{"formula": "orthorhombic ZnAlON", "sg": "Pmc2₁", "case": "temp. 600 K", "xc": "r2SCAN", "lattice thermal conductivity within one 100 nm grain (a) [W/(m K)]": 9.6, "lattice thermal conductivity within one 100 nm grain (b) [W/(m K)]": 5.0, "lattice thermal conductivity within one 100 nm grain (c) [W/(m K)]": 5.8}